Computed values

Compound & Space group & Method & Result \\
\hline
Ca2ZrTiO6 & R3 & r2SCANh & calculated least direct gap 5.36 eV; density 4.09 g/cm³; energy above competing phases 42 meV/atom \\
SrZr(BO3)2 & R-3, #148 & HSE06 hybrid DFT & calculated least direct gap 6.52 eV \\
NaAg2PS4 & I222, #23 & HSE06 hybrid DFT & calculated least direct gap 1.86 eV \\
HfZrO4 & P21/c, #14 & r2SCAN meta-GGA & calculated least direct gap 4.61 eV \\
PbPdO2 & Imma, #74 & HSE06 hybrid DFT & calculated least direct gap 1.70 eV; density 9.43 g/cm³; energy above competing phases 8 meV/atom \\
calcite CaCO3 & R-3c, #167 & HSE06 hybrid DFT & calculated least direct gap 7.32 eV \\
Li3AgC4 & C2/m, #12 & HSE06 hybrid DFT & calculated least direct gap 3.83 eV \\
Li5CuI6 & P31m & HSE06 hybrid DFT & calculated least direct gap 4.54 eV \\
TlBa2O3Br & P-6m2, #187 & HSE06 hybrid DFT & calculated least direct gap 3.39 eV \\
CaMn2As2 & P-3m1, #164 & HSE06 hybrid DFT & calculated least direct gap 2.15 eV \\
Cs2NaP7 & Cm & HSEsol & calculated least direct gap 2.76 eV; density 2.90 g/cm³; energy above competing phases 39 meV/atom \\
ZnPO3I & P21, #4 & HSE06 hybrid DFT & calculated least direct gap 4.54 eV \\